A Co vacancy (V_Co) in monoclinic yttrium cobalt oxide YCo3O6 in C2/m (defect at 2d (0, 0.5, 0.5), referenced to the host's decomposition phases) was studied in r2SCAN with HSE06 band edges (remark: further charges may be stable), where its ΔEf(q = -3) with the Fermi energy at the VBM equals 9.49 eV.
Within r2SCAN with HSE06 band edges, La-site Zr (Zr_La) in orthorhombic lanthanum gallium oxide La3GaO6 in Cmc21 (at (0, 0.11, 0) on Wyckoff site 4a, growth optimized to form this defect) is found to have a ΔEf(q = +1) with the Fermi energy at the VBM of -2.10 eV and a ΔEf(q = -1) with the Fermi energy at the VBM of 6.21 eV.
Within r2SCAN with HSE06 band edges, Zn-site Mn (Mn_Zn) in monoclinic BaZn2(PO4)2 in P21/c (4e (0.43, 0.07, 0.71), under optimal growth conditions for forming this defect) is found to have a ΔEf(q = +2) with the Fermi energy at the VBM of -3.11 eV and a ΔEf(q = +1) with the Fermi energy at the VBM of -2.29 eV.
Se on Si's site in GeSiSe3 in C2/m (in the growth that favours it most) was studied in r2SCAN+rVV10 with HSE06 band edges (remark: further charges may be stable), where its ΔEf(q = 0) with the Fermi energy at the VBM equals 2.51 eV, its ΔEf(q = -1) with the Fermi energy at the VBM equals 2.96 eV and its ΔEf(q = -2) with the Fermi energy at the VBM equals 3.67 eV.